Calculated properties

According to r2SCAN+U, monoclinic Bi2FeCrO6 (space group Pc) has an enthalpy of formation of -1.69 eV atom⁻¹.
At the r2SCAN+rVV10 level, monoclinic Ga4Al2Te3S3 (space group Cm) shows an enthalpy of formation of -0.60 eV atom⁻¹.
According to WC, monoclinic WTaGe2Si2 (space group Cm) (remark: doubtful: it includes the strain energy of another functional's geometry) has an enthalpy of formation of -0.26 eV atom⁻¹.
At the r2SCAN+rVV10 level, orthorhombic La4BiAs2 (space group Cmcm) shows an enthalpy of formation of -1.41 eV atom⁻¹.